Computed values

Task: estimate the rev-vdW-DF2 result for Ce2O3 in P-3m1.
Answer: unit cell volume 75.95 Å³, number of formula units Z 1 and volume per atom 15.19 Å³

Task: estimate the SevenNet-l3i5 (machine-learned potential) result for Sc2AlIn2GaN6 in C2.
Answer: unit cell volume 273.5 Å³ and number of formula units Z 2

Task: estimate the GGA-PBE result for Hf2TiSnO8 in P2.
Answer: unit cell volume (12 atoms) 164.0 Å³ and volume per atom 13.67 Å³

Q: What does PET-MAD-S 1.6 (machine-learned potential) give for InAuSb2 in R3m?
A: The unit cell volume (hexagonal axes) is 381.0 Å³ and the number of formula units Z is 3.